Computed values

* Ir3SrB2 (space group P6/mmm, no. 191): r2SCAN Ir–B nearest-neighbor distance 2.20 Å, smallest strontium–strontium separation d_min 2.93 Å
* YO3 (space group Cmcm, no. 63): BLYP density of states within about 0.2 eV of the Fermi energy 0.168 states/eV per atom
* ZnSc2HfO6 (space group R-3): G0W0+BSE EB of the lowest-lying direct exciton 0.703 eV, lowest bright exciton energy 5.761 eV, real part of the complex refractive index at 589 nm with excitonic effects 2.103
* GeAs2Te4 (space group R-3m, no. 166), W on the Ge site, 1 in 4: LDA (remark: doubtful: the moment doesn't fit the electron count, so bands are partly filled on this k-mesh) calculated E_gap (HOMO-LUMO) 0.000 eV
* CoNiSi4 (space group R-3m): r2SCAN average interband ε₂ between 800 and 2500 nm 12
* Ga3MgSr (space group I-4m2, no. 119): r2SCAN reflectance dip wavelength 410 nm, reflectance R(λ_dip) 54 %
* P63/mmc TaS2(0001) on Pn-3m Cu2O(111): r2SCAN+rVV10 shortest interatomic distance across the interface 2.22 Å, interface dipole Δ 1.34 eV
* cubic InP(110) on a tetragonal CuGaTe2(110) substrate: HSE06 VBO (InP relative to CuGaTe2) -0.74 eV
* LaV2O9I (space group Pbcm, no. 57), La antisite on the vanadium site, site 4c at 0.47 0.25 0: r2SCAN with HSE06 band edges number of unpaired electrons in the +2 charge state 0.00, number of unpaired electrons in the +1 charge state 1, number of unpaired electrons in the 0 charge state 0.00, number of unpaired electrons in the -2 charge state 0.00
* MgInAlS4 (space group I-4): r2SCAN electric field gradient Vzz at Mg 0.32 ×10²¹ V/m², electric field gradient asymmetry η at the magnesium nucleus 0.00, Mg quadrupolar coupling constant CQ (absolute value) 1.55 MHz, highest zero-field quadrupole resonance frequency of the Mg nuclei 0.464 MHz, electric field gradient Vzz at In 1.51 ×10²¹ V/m², electric field gradient asymmetry η at the indium nucleus 0.00
* LaSb5O12 (space group R-3m, no. 166): r2SCAN compression modulus 95 GPa
* La6N5 (space group C2/m): r2SCAN modulus of rigidity 53.6 GPa, tensile modulus 135 GPa, Poisson's coefficient ν 0.26, crystallographic density Dx 6.70 g cm⁻³, B 91.6 GPa, universal anisotropy factor AU 0.01